[r2SCAN] Zr11Ir4Zn9 (space group Cmmm): saturation magnetic polarisation J_s = 0.059 T, spin polarisation at the Fermi level = -5 %
[rSCAN] ordered Sn0.25Si0.75 (space group R3m, No. 160), biaxially strained by +1.6% in the (0001) plane: computed smallest direct gap = 0.445 eV
[LDA] Cd2Pb (space group Fm-3m), on the lattice of Mg2Pb: softest optical mode frequency at q = 0 (negative if unstable) = 87.80 cm^-1
[r²SCAN with HSE06 band edges] Al2 Mg3 O12 Si3 (space group Ia-3d, No. 230), Si-on-Al antisite defect (SiAl), at the chemical potential limit most favorable to the defect (remark: further charges may be stable): formation energy at the VBM for charge state +1 = -3.48 eV